Simulation summary

NiZrSnO6 (space group P321)
functional: r2SCAN+U+rVV10
unit-cell volume: 295.6 Å³
number of atoms in the cell: 27

orthorhombic yttrium aluminum nitride YAl2N3 (space group Cmc21, No. 36)
functional: r2SCAN
unit-cell volume: 297.8 Å³
number of formula units Z: 4

orthorhombic hafnium molybdenum silicide Hf2MoSi6 (space group C222, No. 21)
functional: PBEsol
unit-cell volume (Z = 2): 267.0 Å³

orthorhombic InGa2Sb2P (space group Cmc21, No. 36)
functional: r2SCAN
unit-cell volume: 660.9 Å³
number of formula units Z: 4

tetragonal intermetallic RhAg4 (space group I4/m, No. 87)
functional: AM05
unit-cell volume: 159.1 Å³
number of atoms in the cell: 10
volume per atom: 15.91 Å³

cubic SrCaHfSnO6 (space group F-43m, No. 216)
functional: r2SCAN
unit-cell volume (Z = 4): 538.4 Å³

hexagonal W2Si3As3SeS3 (space group P-6, No. 174)
functional: r2SCAN+rVV10
unit-cell volume (24 atoms): 516.7 Å³
volume per atom: 21.53 Å³

cubic technetium nitride TcN (space group Pm-3m, No. 221)
functional: r2SCAN
unit-cell volume (Z = 3): 64.86 Å³

orthorhombic SrCa2CuZn2Si3 (space group Cmcm, No. 63)
functional: LDA
unit-cell volume: 733.0 Å³
number of atoms in the cell: 36

monoclinic scandium vanadium aluminum arsenide ScVAlAs (space group Pm, No. 6)
functional: PBEsol
unit-cell volume: 130.6 Å³
number of atoms in the cell: 8
volume per atom: 16.32 Å³

monoclinic molybdenum cobalt nickel silicide MoCo2NiSi5 (space group Cm, No. 8)
functional: r2SCAN
unit-cell volume (18 atoms): 237.3 Å³

Na3LuSb2 (space group Ibam)
functional: r2SCAN
unit-cell volume: 779.3 Å³
number of formula units Z: 4
volume per atom: 32.47 Å³

MgZrFeGe2 (space group C2/m)
functional: r2SCAN
unit-cell volume: 331.7 Å³
number of atoms in the cell: 20

orthorhombic intermetallic FePt2Ni (space group Cmmm, No. 65)
functional: r2SCAN+rVV10
unit-cell volume: 107.0 Å³
number of formula units Z: 2
volume per atom: 13.38 Å³

TiNbRu6 (space group P4/mmm)
functional: OFR2
unit-cell volume (8 atoms): 112.9 Å³
volume per atom: 14.12 Å³

triclinic C28H20CuN6O8S2 (space group P-1, No. 2)
functional: r2SCAN+rVV10
unit-cell volume: 696.8 Å³
number of atoms in the cell: 65

tetragonal copper mercury tin telluride Cu2HgSnTe4 (space group I-42m, No. 121)
functional: r2SCAN+rVV10
unit-cell volume: 476.6 Å³
number of atoms in the cell: 16

Sc2ZrN3 (space group P-3m1)
functional: PET-OMat-S (machine-learned potential)
unit-cell volume (6 atoms): 70.30 Å³
volume per atom: 11.72 Å³

rhombohedral Ca2CdTeO6 (space group R3, No. 146)
functional: PET-OMat-S (machine-learned potential)
unit-cell volume (hexagonal axes): 413.8 Å³
number of atoms in the cell: 30

tetragonal copper cadmium lead sulfide Cu2CdPbS4 (space group I-42m, No. 121)
functional: HSE06
unit-cell volume (Z = 2): 354.8 Å³

tetragonal intermetallic FeAl (space group I4/mmm, No. 139)
functional: r2SCAN
unit-cell volume: 411.5 Å³
number of atoms in the cell: 32
volume per atom: 12.86 Å³

orthorhombic Ge2Sn5C (space group Pmm2, No. 25)
functional: LDA
unit-cell volume (8 atoms): 200.1 Å³

Pb3Zn3Se5Te (space group P3m1)
functional: PBEsol
unit-cell volume: 361.0 Å³
number of formula units Z: 1
volume per atom: 30.08 Å³

monoclinic zirconium niobium tantalum germanide Zr2Nb3TaGe4 (space group Pm, No. 6)
functional: PBEsol
unit-cell volume (10 atoms): 170.9 Å³